Computed values

Hg4CdSe4Te [Imm2]; r²SCAN+rVV10; cell volume V: 600.5 Å³; number of formula units Z: 2
BaLaFe7 [R-3m]; DFT (r2SCAN); cell volume V (hexagonal axes): 927.2 Å³; number of formula units Z: 6; volume per atom: 17.17 Å³
B2 ScPt [Pm-3m]; DFT (r2SCAN); cell volume V: 35.44 Å³; number of formula units Z: 1; volume per atom: 17.72 Å³
K2AgBr7 [I4/mmm]; DFT (r2SCAN); cell volume V: 709.1 Å³; number of atoms in the cell: 20; volume per atom: 35.46 Å³
DyPtSn [P-62m]; DFT (r2SCAN); cell volume V: 193.3 Å³; number of atoms in the cell: 9
antifluorite Na2O; DFT (r2SCAN); cell volume V: 166.2 Å³; number of formula units Z: 4
Sr2CoPd3Ga4 [P-4m2]; DFT (r2SCAN) (remark: doubtful: it relaxed to a cell whose proportions differ from the given one's by over 8%); cell volume V (Z = 1): 196.6 Å³
RbCeOSe [Pmm2]; SevenNet-l3i5 (machine-learned potential); cell volume V (4 atoms): 133.1 Å³; volume per atom: 33.27 Å³
Li2Cu2ZrSe4 [C2/m]; DFT (r2SCAN); cell volume V (Z = 2): 350.1 Å³
PbSnO3 [Amm2]; PW91; cell volume V (10 atoms): 143.4 Å³
InGaSSe [R3m]; PET-OMat-S+D3(BJ) (machine-learned potential); cell volume V (hexagonal axes, 12 atoms): 303.7 Å³
B8C4Se3S [C2]; MACE-MPA-0 (machine-learned potential); cell volume V: 320.1 Å³; number of formula units Z: 2
Sn5S2Se3 [R-3m]; DFT-PBE; cell volume V (hexagonal axes): 800.0 Å³; number of atoms in the cell: 30
MnTiSb2 [P-3m1]; PET-OMat-S (machine-learned potential); cell volume V: 83.90 Å³; number of atoms in the cell: 4
TiHfO4 [F-43m]; r²SCAN+rVV10; cell volume V: 645.4 Å³; number of atoms in the cell: 24
CsMoO3(IO3) [Pna21]; DFT (r2SCAN); cell volume V (36 atoms): 618.8 Å³